Computed values

crystal  symmetry  theory  remark  result
LaTaN3  P21/c  r²SCAN  -  unit cell volume 273.4 Å³; number of atoms in the cell 20
cubic BaF2  Fm-3m  PET-OMATPES (a learned potential that was trained on r2SCAN), at its own relaxed structure and not DFT's  -  unit-cell volume 236.4 Å³; number of formula units Z 4; volume per atom 19.70 Å³
GaAlAsSb  R3m  GGA-PBEsol  -  cell volume (hexagonal axes, 12 atoms) 311.8 Å³
La2RhIn4Si2  I4/mmm  r²SCAN  -  volume of the conventional unit cell 431.1 Å³; number of atoms in the cell 18
ScHfN  P-6m2  GGA-PBEsol  -  conventional cell volume 90.25 Å³; number of atoms in the cell 6; volume per atom 15.04 Å³
PbCd2O4  Imma  HSE  -  conventional cell volume 412.7 Å³; number of formula units Z 4
Nb2W4PtAl  Pm  GGA-PBEsol  -  conventional cell volume 126.7 Å³; number of formula units Z 1
TiMoGeSi3  C2  PET-OMat-S (machine-learned potential)  -  conventional cell volume 171.4 Å³; number of formula units Z 2
Sm4Re3Al5  Amm2  r²SCAN  -  unit cell volume (Z = 2) 480.0 Å³
ZrV2N  Cmmm  GGA-PBEsol  -  cell volume V (8 atoms) 104.4 Å³; volume per atom 13.05 Å³
In5GaAs4Sb2  P3m1  HISS  -  cell volume 348.9 Å³; number of atoms in the cell 12
La4Zn4Al3In  Pm  GGA-PBEsol  -  volume of the conventional unit cell (12 atoms) 273.2 Å³
NaB2AsO6  Fdd2  r²SCAN  -  unit cell volume (Z = 8) 856.0 Å³; volume per atom 10.70 Å³
Sc3IrRhPb  I4/mmm  r²SCAN  -  unit cell volume 466.4 Å³; number of formula units Z 4; volume per atom 19.43 Å³
Sr2ZrSnO6  P4/mmm  MACE-MPA-0 (machine-learned potential)  -  conventional cell volume 143.1 Å³; number of formula units Z 1; volume per atom 14.31 Å³
Y6ZnTe3S2  C2/m  r2SCAN+rVV10  -  conventional cell volume 614.9 Å³; number of atoms in the cell 24
Ti2V2Pt  I4/mmm  r²SCAN  -  unit-cell volume (Z = 2) 147.8 Å³
Ni3Sn2Sb2  C2/m  PET-OMat-S (machine-learned potential)  -  cell volume V 258.6 Å³; number of atoms in the cell 14
CaGeAs2  I-42d  PET-OMat-S+D3(BJ) (machine-learned potential)  -  unit cell volume 395.1 Å³; number of formula units Z 4; volume per atom 24.69 Å³
Sc3BiSbTe  C2  GGA-PBEsol  -  unit cell volume (24 atoms) 601.3 Å³
HfZr2TiS8  C222  MS1  -  cell volume 569.4 Å³; number of atoms in the cell 24; volume per atom 23.73 Å³
Mg3Ge2CN6  C2/m  r²SCAN  -  unit cell volume 294.0 Å³; number of atoms in the cell 24
CeTh5S6  C2/m  r²SCAN  -  unit cell volume 564.2 Å³; number of atoms in the cell 24
MgZrCu  P4/nmm  EAM (force field)  doubtful: it relaxed to a cell whose proportions differ from the given one's by over 8%  cell volume V (6 atoms) 115.3 Å³